Simulation summary

Formula, Symmetry, Method, Remark, Energy of H2's fragments side by side in RPBE [eV]
NiCu12Ga3(114) surface, No. 123, RPBE, "on (114), next to Cu and Ni", -0.54